[r2SCAN with HSE06 band edges] TiPt3/CdSe(0001) metal-semiconductor junction (remark: this method failed its lab check): electron barrier = -0.33 eV, hole barrier = 1.74 eV
[r2SCAN+rVV10 with HSE06 band edges] hexagonal NbN(10-10) contact on cubic ZnSe(110) (remark: this method failed a lab check: a barrier's change between two metals on one substrate): electron barrier = 1.92 eV, hole barrier = 0.426 eV
[r2SCAN with HSE06 band edges] Nb3Ge/AlSb(001) metal-semiconductor junction (remark: this method failed its lab check): electron barrier = 1.05 eV, hole barrier = 0.52 eV
[r2SCAN with HSE06 band edges] La on AlN(10-10) (remark: this method failed its lab check): electron barrier = 2.55 eV, hole barrier = 3.06 eV